First-principles data

We ran r2SCAN on Ba3IrO6 (C2/m) (biaxial ε∥ = +2.4%, (010) plane) and found that its avg. in-plane stress (+ = tension) is 3.208 GPa.

When TiAg3 (P63/mmc) (biaxial ε∥ = -1%, (0001) plane) is calculated with r²SCAN-L (remark: doubtful), the avg. in-plane stress (+ = tension) is -2.091 GPa.

We ran PBEsol on stannite Cu2CdGeSe4 (biaxial ε∥ = +1%, (001) plane) (remark: doubtful) and found that its avg. in-plane stress (+ = tension) is 0.702 GPa.